{"formula": "Ca2Mn2O7", "sg": "P-1", "xc": "r2SCAN+U", "average electron effective mass [m₀]": 11.00}
{"formula": "NbN2F5", "sg": "Imm2", "xc": "r2SCAN+rVV10", "Vzz at the Nb nucleus [×10²¹ V/m²]": 20.8, "(Vxx − Vyy)/Vzz at the Nb site": 0.03, "Nb NQCC (absolute value) [MHz]": 161, "highest ν_NQR(Nb) [MHz]": 26.9, "Vzz at the N nucleus [×10²¹ V/m²]": -11.4, "(Vxx − Vyy)/Vzz at the N site": 0.01}